First-principles data

| crystal | space group | theory | remark | result |
|---|---|---|---|---|
| Hf2Ni2GaSb | I-42d | HSE06 + spin-orbit coupling | - | intrinsic electrical conductivity divided by the relaxation time at 300 K 0.00010 ×10¹⁸ per Ω m s; intrinsic electrical conductivity divided by the relaxation time at 600 K 0.056 ×10¹⁸ per Ω m s; intrinsic electrical conductivity divided by the relaxation time at 900 K 0.62 ×10¹⁸ per Ω m s |
| AuGa5Te8 | C2 | r2SCAN + spin-orbit coupling | The undoped crystal's own electrons and holes change the coefficient by 10 μV/K or more up to 10¹⁸ per cm³ at 300 K, up to 10¹⁹ at 600 K and up to 10²⁰ at 900 K, and the second set's often at heavier doping and lower temperature too. Those values, of which some even have their sign reversed, hang on the gap, and on giving electrons and holes the same relaxation time. r2SCAN usually makes a gap too narrow. HSE06 gives these bands a gap of 0.44 eV | undoped electrical conductivity over relaxation time along the best-conducting direction at 300 K 0.10 ×10¹⁸ per Ω m s; undoped electrical conductivity over relaxation time along the best-conducting direction at 600 K 0.92 ×10¹⁸ per Ω m s; undoped electrical conductivity over relaxation time along the best-conducting direction at 900 K 2.7 ×10¹⁸ per Ω m s; undoped electrical conductivity over relaxation time along the second principal axis at 300 K 0.083 ×10¹⁸ per Ω m s; undoped electrical conductivity over relaxation time along the second principal axis at 600 K 0.80 ×10¹⁸ per Ω m s; undoped electrical conductivity over relaxation time along the second principal axis at 900 K 2.4 ×10¹⁸ per Ω m s |
| Ba3SnO | Imma | r2SCAN + spin-orbit coupling | The undoped crystal's own electrons and holes change the coefficient by 10 μV/K or more up to 10¹⁹ per cm³ at 300 K, up to 10²⁰ at 600 K and up to 10²⁰ at 900 K, and the second set's often at heavier doping and lower temperature too. Those values hang on the gap, and on giving electrons and holes the same relaxation time. r2SCAN can close a real gap | intrinsic electrical conductivity divided by the relaxation time at 300 K 1.8 ×10¹⁸ per Ω m s; intrinsic electrical conductivity divided by the relaxation time at 600 K 4.6 ×10¹⁸ per Ω m s; intrinsic electrical conductivity divided by the relaxation time at 900 K 7.8 ×10¹⁸ per Ω m s |
| PtAsP | P2_13 | r2SCAN + spin-orbit coupling | The undoped crystal's own electrons and holes change the coefficient by 10 μV/K or more up to 10¹⁸ per cm³ at 900 K, and the second set's often at heavier doping and lower temperature too. Those values hang on the gap, and on giving electrons and holes the same relaxation time. r2SCAN usually makes a gap too narrow. HSE06 gives these bands a gap of 1.10 eV | intrinsic electrical conductivity divided by the relaxation time at 600 K 0.0050 ×10¹⁸ per Ω m s; intrinsic electrical conductivity divided by the relaxation time at 900 K 0.13 ×10¹⁸ per Ω m s |
| GaRhS3 | Pnma | r2SCAN + spin-orbit coupling | - | intrinsic electrical conductivity divided by the relaxation time at 900 K 0.00043 ×10¹⁸ per Ω m s |
| NaCdAs | Pnma | HSE06 + spin-orbit coupling | - | intrinsic electrical conductivity divided by the relaxation time at 300 K 0.049 ×10¹⁸ per Ω m s; intrinsic electrical conductivity divided by the relaxation time at 600 K 0.48 ×10¹⁸ per Ω m s; intrinsic electrical conductivity divided by the relaxation time at 900 K 1.3 ×10¹⁸ per Ω m s |
| 2H-LiNbS2 | P63/mmc | r2SCAN + spin-orbit coupling | The undoped crystal's own electrons and holes change the coefficient by 10 μV/K or more up to 10¹⁸ per cm³ at 900 K, and the second set's often at heavier doping and lower temperature too. Those values hang on the gap, and on giving electrons and holes the same relaxation time. r2SCAN usually makes a gap too narrow. HSE06 gives these bands a gap of 1.14 eV | relaxation-time-normalized electrical conductivity of the undoped crystal parallel to the a axis at 600 K 0.0026 ×10¹⁸ per Ω m s; relaxation-time-normalized electrical conductivity of the undoped crystal parallel to the a axis at 900 K 0.067 ×10¹⁸ per Ω m s; intrinsic σ/τ along c at 600 K 0.0030 ×10¹⁸ per Ω m s; intrinsic σ/τ along c at 900 K 0.075 ×10¹⁸ per Ω m s |
| Bi3SbS6 | P2_1/m | r2SCAN + spin-orbit coupling | The undoped crystal's own electrons and holes change the coefficient by 10 μV/K or more up to 10¹⁹ per cm³ at 900 K, and the second set's often at heavier doping and lower temperature too. Those values, of which some even have their sign reversed, hang on the gap, and on giving electrons and holes the same relaxation time. r2SCAN usually makes a gap too narrow. HSE06 gives these bands a gap of 1.19 eV | undoped electrical conductivity over relaxation time along the best-conducting direction at 600 K 0.0025 ×10¹⁸ per Ω m s; undoped electrical conductivity over relaxation time along the best-conducting direction at 900 K 0.075 ×10¹⁸ per Ω m s; undoped electrical conductivity over relaxation time along the second principal axis at 600 K 0.0013 ×10¹⁸ per Ω m s; undoped electrical conductivity over relaxation time along the second principal axis at 900 K 0.035 ×10¹⁸ per Ω m s; smallest eigenvalue of the σ/τ tensor at zero doping and 600 K 0.00040 ×10¹⁸ per Ω m s; smallest eigenvalue of the σ/τ tensor at zero doping and 900 K 0.011 ×10¹⁸ per Ω m s |